Compound & Space group & measured & Theory & Density [g/cm³] & Energy above competing phases [meV/atom] & Cohesive energy [eV/atom] & States at Fermi level [per eV per atom] \\
\hline
LiCo6Ge6 & P6/mmm & density 7.67 g/cm³ & PBE & 7.82 & -31 & 4.42 & 0.60 \\